Task: estimate the r²SCAN result for orthorhombic Mg2PdO4 in Imma (at 600 K).
Answer: intragrain lattice thermal conductivity along a for a grain size of 100 nm 8.3 W/mK, lattice contribution to the thermal conductivity along b within one grain of size 100 nm 14 W/mK and phonon thermal conductivity in the c direction inside one 100 nm grain 7.4 W/mK

Task: estimate the HSE06 + spin-orbit coupling result for orthorhombic CuInTeS in I212121.
Answer: undoped thermopower S at 600 K with relaxation time inversely proportional to the DOS -585 μV K⁻¹ and undoped thermopower S at 900 K with relaxation time inversely proportional to the DOS -401 μV K⁻¹

Q: What does r²SCAN give for tetragonal Th2SbON in I-4m2?
A: The E_hull is 8 meV per atom, the atomisation energy per atom is 6.87 eV per atom, the density is 9.65 g cm⁻³ and the DFT+SOC formation energy is -2.463 eV per atom.
In the lab, Th2SbON ((Na0.25Bi0.75)2O2Cl type, I4/mmm) shows a density of 9.76 g/cm³ (oxygen saturated, X-ray density).

Task: estimate the r²SCAN result for hexagonal Ir12In2Si7 in P-6.
Answer: ε2^inter(0.5 eV) 53, ε2^inter(0.75 eV) 48, ε2^inter(1 eV) 43, ε2^inter(1.25 eV) 33, ε2^inter(1.5 eV) 31 and ε2^inter(2 eV) 21

Task: estimate the r²SCAN result for rhombohedral CaGe(BO3)2 in R-3.
Answer: phonon cut-off frequency ν_max 1413 cm^-1, highest LO phonon frequency at Γ 1413 cm^-1, average phonon frequency ⟨ω⟩ 554 cm^-1, first-moment Debye temperature 1063 K, widest phononic band gap 250 cm^-1 and phonon zero-point energy EZP 103.0 meV per atom

Task: estimate the HSE result for beta-In2Se3.
Answer: calculated smallest direct gap 1.01 eV and calculated Eg (with SOC) 0.56 eV
As measured, it has a smallest direct gap of 1.16 eV (β, in the basal plane, 300 K, optical absorption) and a band gap of 1.31 eV (β).

Q: What does r²SCAN with HSE06 band edges give for the Al_Zn defect in tetragonal SrZnAsF in P4/nmm (in the growth that favours it most) (remark: further charges may be stable)?
A: The formation energy for EF in the middle of the band gap is 0.07 eV.

Task: estimate the r²SCAN result for triclinic V5W2Cr2 in P-1.
Answer: magnitude of the Cr spin magnetic moment with spin-orbit coupling 1.80 μB

Task: estimate the r²SCAN result for Tl2IrF6 in P-3m1.
Answer: closest Ir–F contact distance 1.95 Å and closest Tl–F contact distance 2.94 Å

Q: What does r²SCAN give for HfZr in C2/m?
A: The ρλ figure of merit along the worst transport axis is 15.8 ×10⁻¹⁶ Ω m².

Q: What does r²SCAN+rVV10 give for monoclinic K2SmHoTe4 in P2/m?
A: The closest Ho–Te contact distance is 3.08 Å, the closest Sm–Te contact distance is 3.13 Å and the closest K–Te contact distance is 3.46 Å.

Task: estimate the r²SCAN and HSE06 result for Ruddlesden-Popper SrGd2Al2O7.
Answer: high-frequency dielectric constant ε∞ 3.82, ε_ion 17.5, refractive index n 1.95, optical anisotropy Δn 0.005, reflectance R (hν < Eg) 0.104 and high-frequency polarizability α∞ 15.7 Å³ per formula unit

Q: What does r²SCAN shifted to the HSE06 gap give for CaZn2TcN4 in Pmn21?
A: The na(589 nm) is 1.84, the refractive index for 589 nm light polarised parallel to the b-axis is 2.68 and the index of refraction for c-polarized light (589 nm) is 2.09.

Task: estimate the GGA-PBEsol result for Na3Li3H4At2 in C222.
Answer: isotropic aggregate VP 3.198 km/s, isotropic aggregate VS 1.853 km/s and Debye temperature ΘD from the average sound velocity 237.0 K

Q: What does r²SCAN+rVV10 give for ScPSe2S2 in P-1 (at 600 K)?
A: The median mean free path of heat carriers is 15 nm, the median vg of heat-carrying phonons is 2.0 km/s and the median τ of heat-carrying phonons is 6.3 ps.

Task: estimate the HISS result for rhombohedral Ca3Ni7SiGe in R-3m (R-3m order with 100% unlike pairs).
Answer: calculated energy gap 0.0 eV